[r2SCAN meta-GGA] tetragonal Zn2SiSe4 in #121: maximum longitudinal piezoelectric coefficient e_33* = 0.08 C/m², largest longitudinal piezoelectric charge coefficient = 1.3 pC/N, maximum shear piezoelectric charge constant = 3.9 pC/N, magnitude of d_h = 0.0 pC/N, max. longitudinal piezo voltage constant g = 15.9 mV m/N, square of the maximum thickness-mode electromechanical coupling factor = 0.1 %
[r2SCAN meta-GGA] rhombohedral Ag3TeS in #148: electronic density of states at the Fermi level N(E_F) = 0.55 per eV per atom
[r2SCAN meta-GGA] hexagonal YAu2Al3 in #191: optical absorption per unit volume of a small spherical particle in water between 400 and 700 nm = 15 μm²/μm³, optical absorption per unit volume of a small spherical particle in water between 700 and 1350 nm = 4.6 μm²/μm³
[r2SCAN meta-GGA] rhombohedral Mg3Cu2Al7 in #166: elastic tensor component C11 = 122 GPa, elastic tensor component C12 = 61.1 GPa, elastic tensor component C13 = 41.5 GPa, elastic tensor component C33 = 181 GPa, elastic tensor component C44 = 27.9 GPa, elastic tensor component C14 = -2.4 GPa
[r2SCAN+rVV10 with HSE06 band edges] SnO2(100) covered by HfSe3(001): hole barrier from HfSe3 into SnO2 = 3.11 eV, electron barrier from SnO2 into HfSe3 = 1.08 eV
[PET-OMat-S (machine-learned potential)] trigonal Hf3ZrW2Si6C12 in #157: Hill shear modulus = 65.87 GPa, E_VRH = 175.9 GPa, maximum zone-centre vibrational frequency of the computational cell = 777.6 cm⁻¹, ΔH_mix relative to HfZrSi2C4 (P3m1) and HfWSi2C4 (P3m1) = -13.50 meV atom⁻¹, polycrystalline Poisson's ratio ν (Hill average) = 0.335, polycrystalline P-wave velocity = 6.119 km s⁻¹
[r2SCAN+rVV10] rhombohedral MoTeS in #160, T = 600 K: median group velocity of heat-carrying phonons along the direction of lowest thermal conductivity = 1.5 km s⁻¹, median phonon scattering time for heat-carrying modes in the direction of poorest heat conduction = 47 ps
[r2SCAN meta-GGA] cubic magnesium dodecaboride (MgB12) in #225: formation energy from the elements = -0.01 eV per atom [expt.: MgB12 (phase not stated): formation enthalpy = -221.8 kJ/mol (298 K)]
[r2SCAN+U] monoclinic MgV4O5 in #12: total magnetic moment per atom = 0.00 μB/atom
[r2SCAN meta-GGA] monoclinic bismuth niobate (BiNbO4) in #9: density = 5.57 g/cm3, ΔE vs. competing phases = 112 meV atom⁻¹, cohesive energy per atom = 5.54 eV per atom [expt.: BiNbO4 (phase not stated): density = 7.297 g/cm³ (from XRD lattice parameters)]
[r2SCAN meta-GGA] orthorhombic TaMo5 in #65: ω_p = 6.97 eV, RMS Fermi velocity = 7.95 ×10⁵ m/s, bulk resistivity × electron mean free path = 8.57 ×10⁻¹⁶ Ω m², lowest plasma frequency ω_p = 6.85 eV, largest principal plasma frequency = 7.19 eV, ρ_0λ along the best axis = 8.30 ×10⁻¹⁶ Ω m²
[r2SCANh, of the electrons alone, at long wavelengths] tetragonal cesium azide: double refraction = 0.169, refraction index = 1.584
[r2SCAN meta-GGA] RbSbO2 in C2/c: calculated smallest valence-to-conduction band separation at the same k-point = 2.56 eV, calculated band gap in the presence of spin-orbit coupling = 2.55 eV
[r2SCAN with HSE06 band edges] NaTa3O8 in Ibam, Cl on O's site, site 8j at 0.01 0.83 0, in the growth that favours it most (remark: further charges may be stable): ΔE_f(q = +1) with the Fermi energy at the VBM = -2.12 eV
[r2SCAN with HSE06 band edges] rhombohedral La2MgNiO6 in #148, chromium atom occupying a nickel lattice site (remark: Its formation energy is below zero at every Fermi level, so either the crystal takes up this defect in bulk, or a competing phase that would limit it isn't listed): spectral width of the emission at T = 300 K (h⁺ capture, initial q = 0) = 0.51 eV
[r2SCAN+rVV10] KCuHg2Cl8 in P-1: average Bader volume of K = 21.9 Å^3, average Bader volume of Cu = 10.5 Å^3, average Bader volume of Hg = 23.4 Å^3, average Bader volume of Cl = 30.4 Å^3